First-principles data

r²SCAN+rVV10 run on Cs2Pd3Po4 [Fmmm] finished: c-axis electron effective mass = 0.36 mₑ, electron mass parallel to the a-axis = 0.52 mₑ, electron effective mass me* along the b direction = 1.1 mₑ
DFT (r2SCAN) run on SrFe4Al8 [I4/mmm] finished: Drude plasma energy ħΩ_p = 3.88 eV, Fermi-surface rms average of vF = 4.31 ×10⁵ m/s, ρ0λ product = 16.2 ×10⁻¹⁶ Ω m², ħω_p,min = 3.31 eV, ħω_p (max) = 4.13 eV, product of bulk resistivity and mean free path (ρ0λ) along the optimal axis = 14.8 ×10⁻¹⁶ Ω m²
DFT (r2SCAN) run on EuPdCuP2 [I-4m2] finished: computed bandgap energy = 0.0 eV
DFT (r2SCAN) run on MgZrF6 [Fm-3m] finished: E_hull = 0.0 meV/atom, E_coh = 5.55 eV atom⁻¹, mass per unit volume = 3.00 g/cc
DFT (r2SCAN) run on Cd15Be8PdO24 [P1] finished: heat of formation = -1.7 eV atom⁻¹
rSCAN run on corundum-type Ga2O3 finished: computed lowest direct band-gap energy E_dir = 3.614 eV; vs measured: smallest direct gap = 5.32 eV (corundum)
r²SCAN+rVV10 run on CdGaAlTe4 [I-4] finished: E_hull = 0.0 meV/atom, E_coh = 3.09 eV atom⁻¹, mass per unit volume = 5.32 g/cc, formation energy per atom including spin-orbit coupling = -0.490 eV atom⁻¹
DFT (r2SCAN) run on Co2N [Pnnm] finished: longest Co bond length in the first coordination shell = 1.880 Å